{"compound": "TiSnO4", "space_group": "Cm", "system": "Tm on Sn's site, site 2a at 0.68 0 0.15, in the growth that favours it most", "method": "r²SCAN with HSE06 band edges", "defect formation energy with E_F halfway between the VBM and CBM [eV]": 0.77}
{"compound": "Pd3CuZn", "space_group": "Cmcm", "method": "vdW-DF-cx", "remark": "doubtful: it includes the strain energy of another functional's geometry", "enthalpy of formation [eV per atom]": -0.3}
{"compound": "AgAlSe2", "space_group": "P-4m2", "method": "r²SCAN+SOC", "undoped electrical conductivity over relaxation time at 900 K [×10¹⁸ per Ω m s]": 0.0026}
{"compound": "ScGeNbO6", "space_group": "P42nm", "system": "at 300 K", "method": "r2SCAN", "ω at 50% κ_ph accumulation (100 nm grains) [cm^-1]": 115, "ω at 90% κ_ph accumulation (100 nm grains) [cm^-1]": 284}
{"compound": "Pm-3m CoAl(100) on P21/c ZnAs2(100)", "method": "r²SCAN+rVV10", "remark": "this method failed a lab check: work of separation", "work of separation per unit area [J/m2]": 3.13}
{"compound": "BaSrGe", "space_group": "Pnma", "system": "hole-type charge carriers", "method": "HSE06+SOC", "Seebeck coefficient (1e+18 cm⁻³ doping, 600 K) [μV/K]": 244, "Seebeck coefficient (1e+19 cm⁻³ doping, 600 K) [μV/K]": 292, "Seebeck coefficient (1e+20 cm⁻³ doping, 600 K) [μV/K]": 128}
{"compound": "MnNi2Zn(100) surface", "space_group": "I4/mmm", "system": "7.5 Å film", "method": "PBEsol", "electron work function [eV]": 4.6}
{"compound": "In5SnAs3Te", "space_group": "P1", "method": "r²SCAN+rVV10", "mass density [g/cc]": 5.60, "energy above the convex hull of competing phases [meV atom⁻¹]": 24, "atomization energy per atom [eV per atom]": 3.12}
{"compound": "SrCu5Ga2", "space_group": "Immm", "method": "r2SCAN", "Sr 4d partial density of states at the Fermi level per eV per Sr atom": 0.56, "Cu 3d partial density of states at the Fermi level per eV per Cu atom": 0.11, "Ga 4s partial density of states at the Fermi level per eV per Ga atom": 0.061, "Ga 4p partial density of states at the Fermi level per eV per Ga atom": 0.63}
{"compound": "Sr2Rh4SnGe3", "space_group": "P-4m2", "method": "r2SCAN", "plasma frequency [eV]": 3.54, "square root of the mean-square Fermi velocity [×10⁵ m/s]": 4.58, "product of resistivity and mean free path [×10⁻¹⁶ Ω m²]": 19.3, "minimum unscreened plasma frequency [eV]": 2.01, "maximum plasma frequency [eV]": 4.10, "ρλ product along the best axis [×10⁻¹⁶ Ω m²]": 14.4}
{"compound": "Bi2WO6", "space_group": "Pca21", "method": "GW (G₀W₀@r²SCAN)", "calculated minimum direct energy gap [eV]": 3.73, "QP renormalization factor Z_VBM": 0.76, "quasiparticle weight at the conduction band minimum": 0.79, "calculated band gap including spin-orbit coupling [eV]": 3.66, "calculated direct band gap with SOC [eV]": 3.68}
{"compound": "Ba2CeReO6", "space_group": "C2/m", "method": "r²SCAN+U", "⟨V_Bader⟩(Ba) [Å³]": 23.1, "⟨V_Bader⟩(Ce) [Å³]": 15.3, "⟨V_Bader⟩(Re) [Å³]": 10.9, "⟨V_Bader⟩(O) [Å³]": 13.4}
{"compound": "Ti3Al", "space_group": "P6_3/mmc", "system": "-1% biaxial strain in the (11-20) plane", "method": "PBEsol", "E(ε) − E(0) [meV atom⁻¹]": 2.176, "average in-plane stress (tensile positive) [GPa]": -2.272}
{"compound": "Pt3Se4Te2", "space_group": "Cm", "system": "at 4.5 GPa", "method": "rev-vdW-DF2", "mean atomic volume [Å3/atom]": 21}
{"compound": "In4SbAs3", "space_group": "P-43m", "system": "at 600 K", "method": "r²SCAN+rVV10", "frequency at which the normalised accumulated lattice thermal conductivity reaches 50% [cm^-1]": 30, "frequency at which the normalised accumulated lattice thermal conductivity reaches 90% [cm^-1]": 82}
{"compound": "MoAs2", "space_group": "C2/m", "method": "MACE-MPA-0 (machine-learned potential)", "enthalpy of formation [eV per atom]": -0.3}
{"compound": "NaHBrI", "space_group": "Pm", "method": "RPA@r²SCAN", "enthalpy of formation [eV per atom]": -0.9}
{"compound": "Co2ZnAl3", "space_group": "P4/mmm", "method": "r2SCAN", "unscreened Drude plasma frequency ħω_p [eV]": 3.91, "smallest principal Drude plasma energy ħω_p [eV]": 2.20, "lowest plasmon energy ħω_pl [eV]": 18.64, "−ε_1/ε_2 at 633 nm": 0.08, "solar energy absorption of an opaque layer [%]": 40, "daylight transmittance of a 10 nm film [%]": 22}
{"compound": "Ti3VCN3(11-20) surface", "space_group": "R3m", "system": "4.4 Å film", "method": "HSE06", "calculated E_g [eV]": 0.0}
{"compound": "Y2IrAuGa4", "space_group": "Amm2", "method": "r2SCAN", "absorptive part ε_2 of the interband dielectric function averaged from 800 to 2500 nm": 25}
{"compound": "Ca3Al3SbSi2O14(10-10) surface", "space_group": "P321", "system": "terminated by O over Ca, from the bulk band edges", "method": "r2SCAN", "conduction band minimum below the vacuum level [eV]": 3.1}
{"compound": "Ti5RuFe4", "space_group": "P4/mmm", "system": "+1.6% uniaxial strain along [110]", "method": "SCAN", "density of states within about 0.2 eV of the Fermi energy [states/eV per atom]": 0.189}
{"compound": "MgSb4Se7", "space_group": "P-3m1", "method": "r²SCAN+rVV10", "enthalpy of formation [eV per atom]": -0.5}
{"compound": "Mg6AgGa2", "space_group": "P-62m", "method": "HISS", "calculated E_g [eV]": 0.0}